SnW2O8 [P2/c], 300 K by r2SCAN → ω at 50% κph accumulation 47 cm^-1, ω at 90% κph accumulation 136 cm^-1
Ca2TaN3 [Cmc21], 300 K by r2SCAN → ω at 50% κph accumulation 59 cm^-1, ω at 90% κph accumulation 164 cm^-1
LiAg3O2 [Ibam], at 300 K by r2SCAN → ω at 50% κph accumulation 55 cm^-1, ω at 90% κph accumulation 151 cm^-1
lithium hexafluorogermanate (Li2GeF6) [P321], 300 K by r2SCAN → ω at 50% κph accumulation 57 cm^-1, ω at 90% κph accumulation 111 cm^-1
AuGaO2 [P63/mmc], 300 K by r2SCAN → ω at 50% κph accumulation 76 cm^-1, ω at 90% κph accumulation 200 cm^-1
Ca2MnWO6 [R3], 600 K by r2SCAN+U → ω at 50% κph accumulation 61 cm^-1, ω at 90% κph accumulation 191 cm^-1
MgTiN2 [Pnma], 600 K by r2SCAN → ω at 50% κph accumulation 93 cm^-1, ω at 90% κph accumulation 305 cm^-1
Ca6TeSe5 [C2/m], at 300 K by r2SCAN+rVV10 → ω at 50% κph accumulation 55 cm^-1, ω at 90% κph accumulation 122 cm^-1
Ba6Lu2W3O18 [R-3m], 300 K by r2SCAN → ω at 50% κph accumulation 54 cm^-1, ω at 90% κph accumulation 255 cm^-1
Sc7BCl12 [R3], 300 K by r2SCAN → ω at 50% κph accumulation 45 cm^-1, ω at 90% κph accumulation 99 cm^-1
Mg2GaCr3S8 [R-3m], at 600 K by r2SCAN → ω at 50% κph accumulation 54 cm^-1, ω at 90% κph accumulation 160 cm^-1
Eu5Ru2O12 [C2/m], at 300 K by r2SCAN → ω at 50% κph accumulation 57 cm^-1, ω at 90% κph accumulation 182 cm^-1
CrB-type YGe [Cmcm], 600 K by r2SCAN → ω at 50% κph accumulation 107 cm^-1, ω at 90% κph accumulation 157 cm^-1
MgFeV(P2O7)2 [P1], 300 K by r2SCAN+U → ω at 50% κph accumulation 60 cm^-1, ω at 90% κph accumulation 169 cm^-1
AuRhS2 [C2/c], 600 K by r2SCAN → ω at 50% κph accumulation 82 cm^-1, ω at 90% κph accumulation 182 cm^-1
Na4P3 [Cmcm], 300 K by r2SCAN → ω at 50% κph accumulation 66 cm^-1, ω at 90% κph accumulation 156 cm^-1